{"compound": "UO2(C2O4)·3H2O", "space_group": "P21/c", "method": "r2SCAN+rVV10", "bulk modulus K [GPa]": 14}
{"compound": "Ti3Mo2Pd", "space_group": "P4/mmm", "method": "r2SCAN", "bulk modulus K [GPa]": 175}
{"compound": "WMnRuAl", "space_group": "F-43m", "method": "HSE06", "bulk modulus K [GPa]": 277}
{"compound": "La3Ni2IrZn3", "space_group": "P-62m", "method": "r2SCAN", "bulk modulus K [GPa]": 79}
{"compound": "trippkeite CuAs2O4", "method": "HSEsol", "bulk modulus K [GPa]": 34}
{"compound": "InPdMg6", "space_group": "P4/mmm", "method": "r2SCAN", "bulk modulus K [GPa]": 54}
{"compound": "Ga2PtBa8", "space_group": "C2/m", "method": "r2SCAN+rVV10", "bulk modulus K [GPa]": 12}
{"compound": "MoKF7", "space_group": "R3", "method": "r2SCAN+rVV10", "bulk modulus K [GPa]": 27}
{"compound": "AuCuTiHf", "space_group": "P4mm", "method": "r2SCAN", "bulk modulus K [GPa]": 147}
{"compound": "C12H19N5O2", "space_group": "P-1", "method": "r2SCAN+rVV10", "bulk modulus K [GPa]": 16}
{"compound": "Ni2RbP2", "space_group": "Cmcm", "method": "r2SCAN", "bulk modulus K [GPa]": 51}
{"compound": "NpSc2O6", "space_group": "P42/mnm", "method": "r2SCAN", "bulk modulus K [GPa]": 169}
{"compound": "Sr4S3", "space_group": "R-3m", "method": "r2SCAN+rVV10", "bulk modulus K [GPa]": 40}
{"compound": "C14H15O22S4Sc3", "space_group": "P-1", "method": "r2SCAN+rVV10", "bulk modulus K [GPa]": 31}
{"compound": "CoSrN", "space_group": "Cmcm", "method": "r2SCAN", "bulk modulus K [GPa]": 66}
{"compound": "CrLaC2", "space_group": "Amm2", "method": "r2SCAN", "bulk modulus K [GPa]": 126}
{"compound": "Al2Ga2AsSb3", "space_group": "P3m1", "method": "LDA", "bulk modulus K [GPa]": 59}
{"compound": "Rh4RuFeSc2B2", "space_group": "P4/mbm", "method": "r2SCAN", "bulk modulus K [GPa]": 217}
{"compound": "Ba6Pt2P", "space_group": "C2/m", "method": "r2SCAN+rVV10", "bulk modulus K [GPa]": 15}
{"compound": "Sn4Y", "space_group": "I4/m", "method": "r2SCAN", "bulk modulus K [GPa]": 60}
{"compound": "Bi2Y3Te", "space_group": "Immm", "method": "r2SCAN+rVV10", "bulk modulus K [GPa]": 63}
{"compound": "RbK3Se2", "space_group": "P-4m2", "method": "PBEsol", "bulk modulus K [GPa]": 17}
{"compound": "CaMgCu10", "space_group": "Pmmm", "method": "r2SCAN", "bulk modulus K [GPa]": 111}
{"compound": "Ti3CN2", "space_group": "I4/mmm", "method": "r2SCAN", "bulk modulus K [GPa]": 286}
{"compound": "Rh4Y3Ca", "space_group": "P4/mmm", "method": "r2SCAN", "bulk modulus K [GPa]": 106}
{"compound": "C24H28N2", "space_group": "P-1", "method": "r2SCAN+rVV10", "bulk modulus K [GPa]": 12}
{"compound": "W3Ta", "space_group": "R-3m", "method": "r2SCAN", "bulk modulus K [GPa]": 291}
{"compound": "In2SbSe2", "space_group": "C2/m", "method": "r2SCAN+rVV10", "bulk modulus K [GPa]": 31}
{"compound": "BaSrW2O8", "space_group": "I-4", "method": "PET-OMAD-S (machine-learned potential)", "bulk modulus K [GPa]": 64}
{"compound": "SrIr3Ge2", "space_group": "P6/mmm", "method": "r2SCAN", "bulk modulus K [GPa]": 174}
{"compound": "MgCd2Sb2", "space_group": "P42/nmc", "method": "r2SCAN", "bulk modulus K [GPa]": 41}
{"compound": "Rb2CuCl4", "space_group": "Cmce", "method": "rVV10", "bulk modulus K [GPa]": 21}